r²SCAN predicts that Ti3Nb2Rh2 (No. 139) has a shear modulus of 56.8 GPa, a Young's modulus of 154 GPa, a Poisson ratio of 0.36, a density of 8.00 g/cm³, a hydrostatic bulk modulus of 179 GPa and a universal anisotropy index of 0.38.
r²SCAN+D4 predicts that Ag(C3H4N2)2(BF4) (No. 2) has a shear modulus of 4 GPa and a Young's modulus of 10 GPa.